First-principles data

Crystal, Space group, Functional, Result
CdHg3SSeTe2, #38, DFT-HSE06, unit cell volume 500.8 Å³; number of formula units Z 2
Ga2Al2AsSb3, #8, PET-OMat-S (machine-learned potential), unit cell volume 454.9 Å³; number of formula units Z 2
monoclinic lithium metaborate, -, DFT (LDA), unit cell volume 137.1 Å³; number of formula units Z 4
AuAg4In, #156, DFT-r2SCAN, unit cell volume (6 atoms) 110.0 Å³
Y4HfN5, Immm, DFT (LDA), unit cell volume 265.6 Å³; number of formula units Z 2; volume per atom 13.28 Å³
CoNi7, P-6m2, DFT (LDA), unit cell volume 80.50 Å³; number of atoms in the cell 8
sodium hydrogen selenide, #160, DFT-r2SCAN, unit cell volume (hexagonal axes) 173.2 Å³; number of formula units Z 3
InNbO3, R3m, MACE-MPA-0 (machine-learned potential), "unit cell volume (hexagonal axes, 15 atoms) 215.4 Å³"
BaVN3, Cmcm, DFT-HSE06, unit cell volume 308.4 Å³; number of atoms in the cell 20
vanadium pentasulfide, #139, PET-MAD-S 1.6 (machine-learned potential), unit cell volume 402.2 Å³; number of atoms in the cell 14
ErPdSi, #59, DFT-r2SCAN, unit cell volume 437.0 Å³; number of formula units Z 8; volume per atom 18.21 Å³
Sn3Br2I4, #164, rev-vdW-DF2, unit cell volume (Z = 1) 348.6 Å³; volume per atom 38.73 Å³
Y3Mg2Cd, #164, DFT-r2SCAN, unit cell volume 162.7 Å³; number of atoms in the cell 6
yttrium(III) selenide, #164, sX-LDA, unit cell volume 127.5 Å³; number of atoms in the cell 5
alpha-lanthanum disulfide, -, MACE-MPA-0 (machine-learned potential), unit cell volume (Z = 4) 279.5 Å³
K2MgS2, Ibam, DFT-r2SCAN, unit cell volume (20 atoms) 552.2 Å³
cubic antiperovskite Sr3NBi, -, PET-OMAD-S (machine-learned potential), unit cell volume 138.2 Å³; number of formula units Z 1
TiTaO4, #65, r²SCAN+U, unit cell volume 137.5 Å³; number of formula units Z 2
Pt2GeBi, #57, PET-MAD-S 1.6 (machine-learned potential), unit cell volume (Z = 4) 320.6 Å³; volume per atom 20.04 Å³
Au2Co2TeO6, C2/m, DFT-r2SCAN, unit cell volume (Z = 2) 305.1 Å³; volume per atom 13.87 Å³
CdZn3F8, #12, PET-MAD-S 1.6 (machine-learned potential), unit cell volume 296.2 Å³; number of formula units Z 2
cubic tin monophosphide, -, DFT-PBE, unit cell volume (8 atoms) 174.3 Å³
Hf2RuZn, P4/mmm, r²SCAN+rVV10, unit cell volume 68.51 Å³; number of formula units Z 1; volume per atom 17.13 Å³
PtTaNbTe6, Cm, rVV10, unit cell volume 510.7 Å³; number of formula units Z 2
LaMgAg2Al2, #164, DFT-r2SCAN, unit cell volume (6 atoms) 129.5 Å³; volume per atom 21.58 Å³
CsRbCr2F6, P4/m, r²SCAN+U, unit cell volume 160.1 Å³; number of atoms in the cell 10
IrRh3Cu3, #176, PET-MAD-S 1.6 (machine-learned potential), unit cell volume 182.3 Å³; number of formula units Z 2
CrOCl, Pmmn, r²SCAN+rVV10, unit cell volume (6 atoms) 94.38 Å³; volume per atom 15.73 Å³
Be2BiCl, #156, PBE+D3(BJ), unit cell volume 81.28 Å³; number of formula units Z 1
Ba2ZrS4, I4/mmm, DFT-r2SCAN, unit cell volume 392.7 Å³; number of formula units Z 2; volume per atom 28.05 Å³
BaCaSiO4, P212121, DFT-r2SCAN, unit cell volume 390.3 Å³; number of atoms in the cell 28
Nb6V3O11, #164, r²SCAN+U, unit cell volume 229.4 Å³; number of atoms in the cell 20